Computed values

Crystal; Space group; Case; Method; Remark; Result; measured
Ba2Sr4Bi3O2 (barium strontium bismuth oxide); No. 139; (100)-oriented surface, 7.6-Å-thick slab; DFT-HSE06; doubtful: it includes the strain energy of another functional's geometry; surface energy 0.61 J/m²; -
ilmenite-type ZnTiO3; No. 148; +0.5% [0001] uniaxial strain; DFT-r2SCAN; -; volume 10.4 Å³ per atom; -
Ta5Nb5W2; C2/m; -; DFT-r2SCAN; -; "states at the Fermi level per eV per atom of its element (Ta 5d) 0.93; states at the Fermi level per eV per atom of its element (Nb 4d) 0.99; states at the Fermi level per eV per atom of its element (W 5d) 0.71"; -
P4/mmm FePt(001) on Fd-3m MgIn2S4(100); -; -; r2SCAN+rVV10; -; "shortest distance across 2.30 Å; interface dipole -0.56 eV"; -
AgRuVO6 (silver ruthenium vanadium oxide); No. 15; -; DFT-HSE06; -; calculated least direct gap 1.24 eV; -
La2PdO5 (lanthanum palladium oxide); No. 87; -; DFT-r2SCAN; -; "mean Bader charge (La) 2.19 e; mean Bader charge (Pd) 1.20 e; mean Bader charge (O) -1.11 e"; -
Ta20C19 (tantalum carbide); No. 12; (010)-oriented surface; DFT-r2SCAN; -; surface energy 1.68 J/m²; -
SiPN3; No. 9; -; DFT-r2SCAN; -; distance to the next valence band 0.00 eV; -
Mn2Ag2AlS6 (manganese silver aluminum sulfide); -; (010) thin film, roughly 10 angstroms thick, using the ordered phase's crystallographic axes, outermost sulfur atoms replaced by oxygen; DFT-r2SCAN; -; largest spin moment on one atom 3.418 μB; -
Fm-3m Co2MnGa(111) on P-3m1 CaZn2P2(0001); -; -; r2SCAN+rVV10; -; "shortest distance across 2.41 Å; interface dipole 0.23 eV"; -
Mg5Ag6Al; Immm; -; DFT-r2SCAN; -; "reflectance (450 nm) 78 %; reflectance (550 nm) 70 %; reflectance (633 nm) 61 %; reflectance (650 nm) 59 %"; -
intermetallic Nb6AuAl; No. 200; -; DFT-r2SCAN; -; "elastic constant (C11) 301 GPa; elastic constant (C12) 115 GPa; elastic constant (C44) 48.4 GPa"; -
Ba3As14 (barium arsenide); No. 14; -; r2SCAN+rVV10; -; formation energy -0.57 eV per atom; -
NaMg3Si4O11F; No. 5; -; DFT-r2SCAN; -; "energy above hull 0.0 meV/atom; cohesive energy 5.92 eV/atom; density 2.99 g/cm³"; NaMg3Si4O11F (fluor-magnesio-richterite, C2/m): density 2.994 g/cm³ (single crystal)
Imma Zn2SnO4 (100) [spinel (110)] on top of P21/m HfSe3 (10-1); -; -; r2SCAN+rVV10; -; "work of separation 0.762 J/m²; shortest distance across 1.88 Å; interface dipole -0.593 eV"; -
Cd2SnGeP4; I-4; -; DFT-PBEsol; -; "elastic constant C13 55.23 GPa; elastic constant C33 94.36 GPa; elastic constant C44 44.72 GPa; Poisson's ratio (Hill average) 0.293; longitudinal speed of sound in a polycrystal 4.880 km/s; transverse speed of sound in a polycrystal 2.642 km/s"; -
AlAsO4; No. 82; -; r2SCAN shifted to the HSE06 gap; -; "onset of direct absorption at 1 per μm 7.33 eV; calculated onset above band gap 0.72 eV; onset of direct absorption at 10 per μm 7.59 eV; direct absorption at 589 nm 0.00 per μm; efficiency of an ideal solar cell 0.5 μm thick by direct absorption 0.0 %"; -
half-Heusler HfIrSb; -; -; DFT-r2SCAN; -; "electronic permittivity 14.3; ionic permittivity 5.78; refractive index 3.78; birefringence 0.000; reflectance below the gap 0.338; electronic polarisability 12.2 Å³ per formula unit"; -
SrSi2O5; No. 64; -; DFT-r2SCAN; -; "rms displacement at 298 K (O, a) 0.066 Å; rms displacement at 298 K (O, b) 0.066 Å; rms displacement at 298 K (O, c) 0.071 Å"; -
SbAsO4; No. 11; -; r2SCAN+rVV10; -; bulk modulus 38 GPa; -
Sr2Fe2(PO4)3F2; No. 2; -; r2SCAN+U; -; "bulk over shear modulus 1.83; longitudinal sound speed 5.67 km/s; transverse sound speed 3.19 km/s; mean sound speed 3.55 km/s; Debye temperature 451 K; minimum lattice thermal conductivity 1.2 W/(m K)"; -
Ba2Ta15O32 (barium tantalum oxide); No. 148; -; DFT-r2SCAN; -; "rms displacement at 298 K (Ba, c) 0.094 Å; rms displacement at 298 K (Ba, perpendicular to c) 0.129 Å; rms displacement at 298 K (Ta, c) 0.060 Å; rms displacement at 298 K (Ta, perpendicular to c) 0.056 Å; rms displacement at 298 K (O, c) 0.076 Å; rms displacement at 298 K (O, perpendicular to c) 0.075 Å"; -
intermetallic MnRuIrAl; No. 216; -; DFT-r2SCAN; -; "mean Bader charge (Mn) 0.88 e; mean Bader charge (Ru) -1.03 e; mean Bader charge (Ir) -1.97 e; mean Bader charge (Al) 2.12 e"; -
K2Na(O2)2; No. 72; -; DFT-HSE06; -; calculated band gap 0.33 eV; -
Ag2PSe4; No. 63; -; DFT-r2SCAN; -; "unscreened plasma energy of free electrons 2.63 eV; least unscreened plasma energy over polarisations 1.19 eV; lowest plasmon 1.56 eV; width of clear window above plasmon 0.00 eV; sunlight absorbed by an opaque piece 69 %; daylight through a 10 nm film 72 %"; -
La3Pd2Ge4; C2/m; -0.5% uniaxial strain along [010]; DFT-r2SCAN; -; "lattice constant a 11.49 Å; lattice constant b 4.312 Å; lattice constant c 8.622 Å; density 7.301 g/cm³; mean distance to the nearest neighbour 2.728 Å; shortest distance from La to its first shell of neighbours 3.240 Å"; -
Na2PtS2 (sodium platinum sulfide); No. 36; (100)-oriented surface, 3.6-Å-thick slab; r2SCAN+rVV10; -; surface ionization energy 4.13 eV; -
PtP2; Pnnm; -; DFT-r2SCAN; -; "electron mass (along b) 0.28 m_e; electron mass (along c) 0.31 m_e; electron mass (along a) 0.33 m_e"; -
NaBH4; No. 137; germanium incorporated on the boron sublattice (GeB); r2SCAN with HSE06 band edges; -; "transition level above valence band (+1/-1) 5.05 eV; transition level below conduction band (+1/-1) 2.57 eV"; -
Hg2Mn3O8 (mercury manganese oxide); No. 12; evaluated at temperature T = 300 K; r2SCAN+U; -; "frequency below which heat is carried (50%) 56 cm-1; frequency below which heat is carried (90%) 307 cm-1"; -
Y3IrO6 (yttrium iridium oxide); No. 148; (14-50)-oriented surface, terminated by YO2 over YIrO2; DFT-r2SCAN; -; surface energy 1.75 J/m²; -
orthorhombic Bi2S3; -; sulfur vacancy (VS), 4c site (0.21, 0.25, 0.31), most favorable growth conditions for this defect; r2SCAN+rVV10 with HSE06 band edges; further charges may be stable; "formation energy with Fermi level at valence band top (charge +2) -1.92 eV; formation energy with Fermi level at valence band top (charge +1) -0.09 eV; formation energy with Fermi level at valence band top (charge 0) 1.17 eV"; -